{"compound": "Na₃NiCo₃O₈", "space_group": "R-3m", "method": "r²SCAN+U", "volume of the unit cell (hexagonal axes) [Å³]": 442.4, "number of atoms in the cell": 45, "volume per atom [Å³]": 9.830}
{"compound": "FeIrPt₆", "space_group": "I4/mmm", "method": "SevenNet-0 (machine-learned potential)", "volume of the unit cell [Å³]": 237.6, "number of formula units Z": 2}
{"compound": "TaSn", "space_group": "P2₁3", "method": "r²SCAN+SOC", "volume of the unit cell (Z = 4) [Å³]": 159.1}
{"compound": "GeSn₄C", "space_group": "Cm", "method": "PBEsol", "volume of the unit cell (12 atoms) [Å³]": 304.6, "volume per atom [Å³]": 25.38}
{"compound": "TiXe15N16H16O48F32", "space_group": "Cm", "method": "r²SCAN+D4", "volume of the unit cell [Å³]": 3791, "number of formula units Z": 2}
{"compound": "Cr2AsSb", "space_group": "P-6m2", "method": "PBE", "volume of the unit cell (4 atoms) [Å³]": 73.54, "volume per atom [Å³]": 18.38}
{"compound": "ScVB4", "space_group": "P6/mmm", "method": "r²SCAN", "volume of the unit cell (6 atoms) [Å³]": 52.62}
{"compound": "NaAlS₂", "space_group": "R3m", "method": "PET-MAD-S 1.6 (machine-learned potential)", "volume of the unit cell (hexagonal axes) [Å³]": 235.9, "number of atoms in the cell": 12}
{"compound": "SrNi5Ge3", "space_group": "Cmcm", "method": "r²SCAN", "volume of the unit cell [Å³]": 538.6, "number of atoms in the cell": 36}
{"compound": "CdZn₃S₄", "space_group": "Amm2", "method": "MACE-MPA-0 (machine-learned potential)", "volume of the unit cell (16 atoms) [Å³]": 346.2}
{"compound": "MgLaRu₂Ge₂", "space_group": "P4mm", "method": "PET-OMat-S (machine-learned potential)", "volume of the unit cell [Å³]": 120.8, "number of formula units Z": 1}
{"compound": "Ba2BiInO6", "space_group": "Pn-3", "method": "r²SCAN", "volume of the unit cell [Å³]": 606.8, "number of formula units Z": 4, "volume per atom [Å³]": 15.17}
{"compound": "Ba₂ScAsS₃O₃", "space_group": "Fmm2", "method": "r²SCAN", "volume of the unit cell [Å³]": 778.2, "number of formula units Z": 4}
{"compound": "chalcopyrite ZnGeSb2", "space_group": "I-42d", "method": "HSEsol", "volume of the unit cell (16 atoms) [Å³]": 443.4, "volume per atom [Å³]": 27.71}
{"compound": "HfTiSi₄", "space_group": "Amm2", "method": "PET-MAD-S 1.6 (machine-learned potential)", "volume of the unit cell [Å³]": 181.5, "number of formula units Z": 2}
{"compound": "K3InI4", "space_group": "Cmmm", "method": "r²SCAN+rVV10", "volume of the unit cell (16 atoms) [Å³]": 682.7}
{"compound": "Ba₄Cd₂BiAsSb₂", "space_group": "Pm", "method": "r²SCAN", "volume of the unit cell (Z = 1) [Å³]": 370.8, "volume per atom [Å³]": 37.08}
{"compound": "PdAuAgSn", "space_group": "I-4m2", "method": "LDA", "volume of the unit cell (Z = 2) [Å³]": 134.8, "volume per atom [Å³]": 16.85}
{"compound": "Mg₂AgAl", "space_group": "P6₃/mmc", "method": "AM05", "volume of the unit cell (Z = 2) [Å³]": 152.6}
{"compound": "Mg₅S₄Se", "space_group": "Cm", "method": "r²SCAN", "volume of the unit cell [Å³]": 465.1, "number of formula units Z": 2, "volume per atom [Å³]": 23.25}
{"compound": "Y₂NiRu", "space_group": "Fm-3m", "method": "r²SCAN", "volume of the unit cell (16 atoms) [Å³]": 311.4}
{"compound": "NbMo₄", "space_group": "I4/m", "method": "r²SCAN", "volume of the unit cell (10 atoms) [Å³]": 160.9, "volume per atom [Å³]": 16.09}
{"compound": "Ta₂Ga", "space_group": "I4/mmm", "method": "r²SCAN", "volume of the unit cell [Å³]": 102.1, "number of atoms in the cell": 6}
{"compound": "Ge₄N₄OS", "space_group": "Cm", "method": "SevenNet-0 (machine-learned potential)", "volume of the unit cell (Z = 2) [Å³]": 300.2}